Simulation summary

- Al5Ca5Sn [P-6m2]: r2SCAN meta-GGA conventional cell volume (11 atoms) 277.0 Å³
- CuInMg2Te4 [I-42m]: r2SCAN+rVV10 conventional cell volume 505.4 Å³, number of atoms in the cell 16
- NiPW [P-62m]: DFT (PBEsol) conventional cell volume (Z = 3) 108.5 Å³, volume per atom 12.06 Å³
- Pb3SSe4Sn2 [Cm]: PET-OMat-S (machine-learned potential) conventional cell volume (Z = 2) 573.4 Å³
- Pb2SSe [C2/m]: GAM conventional cell volume 489.0 Å³, number of formula units Z 4
- LiSnTe2 [C2/c]: r2SCAN meta-GGA conventional cell volume 894.4 Å³, number of formula units Z 8, volume per atom 27.95 Å³
- Br4Cl2KMgSb [C2]: PBEsol+D3(BJ) (remark: doubtful: it relaxed to a cell whose proportions differ from the given one's by over 8%) conventional cell volume (18 atoms) 526.7 Å³
- AuRh7 [Fm-3m]: SevenNet-0 (machine-learned potential) conventional cell volume 469.0 Å³, number of formula units Z 4
- S2Sb2Se [R-3m]: HSE06+D3 conventional cell volume (hexagonal axes) 380.3 Å³, number of atoms in the cell 15, volume per atom 25.36 Å³
- As2BiCsZn4 [P4/mmm]: DFT (PBEsol) conventional cell volume (8 atoms) 195.0 Å³
- VBr3F6 [P-1]: r2SCAN+rVV10 conventional cell volume (20 atoms) 375.6 Å³
- C10H7Sb3 [P-1]: HSE06+D3 conventional cell volume 646.2 Å³, number of formula units Z 2, volume per atom 16.15 Å³
- hexagonal Ag2O: DFT (PBEsol) conventional cell volume 41.02 Å³, number of formula units Z 1, volume per atom 13.67 Å³
- As3GaIn2 [Imm2]: PET-OMAD-S+D3(BJ) (machine-learned potential) conventional cell volume 305.8 Å³, number of atoms in the cell 12
- ClHoO4W [C2/m]: r2SCAN meta-GGA conventional cell volume 479.6 Å³, number of atoms in the cell 28
- BrPPd2Sb2 [P21]: PET-OMat-S (machine-learned potential) conventional cell volume 260.3 Å³, number of atoms in the cell 12